SevenNet-l3i5 (machine-learned potential) run on tetragonal TaRhIr2 (P4/mmm) finished: conventional cell volume = 60.42 Å³, number of atoms in the cell = 4
r²SCAN run on HfH3 (Pm-3n) finished: volume of the conventional unit cell = 54.56 Å³, number of formula units Z = 2, volume per atom = 6.820 Å³
r²SCAN run on orthorhombic Sr2CdBiSb (Cmc21) finished: conventional cell volume (20 atoms) = 695.3 Å³, volume per atom = 34.77 Å³
r²SCAN run on cubic La4Rh3 (I-43d) finished: unit cell volume (28 atoms) = 726.3 Å³
HSE06+D3 run on orthorhombic sulfurous anhydride (SO2) (Aea2) finished: cell volume (Z = 4) = 228.0 Å³
HSE06 run on rhombohedral LiBi2OsO6 (R3) finished: volume of the unit cell (hexagonal axes) = 388.2 Å³, number of formula units Z = 3
r²SCAN run on Cu3Au2Be2 (C2/m) finished: volume of the unit cell = 170.5 Å³, number of atoms in the cell = 14
r2SCAN+rVV10 run on rhombohedral Th7Sc3Pt7Au3Pb7Sn3 (R3m) finished: unit cell volume (hexagonal axes, 90 atoms) = 2294 Å³
LDA run on tetragonal K2AlGaTe4 (I-42m) finished: unit-cell volume = 477.0 Å³, number of formula units Z = 2
r²SCAN run on trigonal Ru3P2 (P-3m1) finished: conventional cell volume (5 atoms) = 68.80 Å³, volume per atom = 13.76 Å³
PBEsol run on EuBi2O4I (P4/mmm) finished: cell volume = 146.8 Å³, number of formula units Z = 1
PET-OMat-S (machine-learned potential) run on monoclinic MgZnIn2As2Se2 (Pm) finished: unit cell volume = 221.5 Å³, number of formula units Z = 1
LDA run on tetragonal CsRbTe (P4/nmm) finished: unit cell volume = 292.9 Å³, number of formula units Z = 2
MACE-MPA-0 (machine-learned potential) run on trigonal NiAg2In3 (P3m1) finished: unit-cell volume = 122.3 Å³, number of atoms in the cell = 6
LDA run on wurtzite boron nitride finished: cell volume = 23.12 Å³, number of atoms in the cell = 4
PBEsol run on orthorhombic Sr2Au3Ag4 (Fmmm) finished: cell volume V (36 atoms) = 753.7 Å³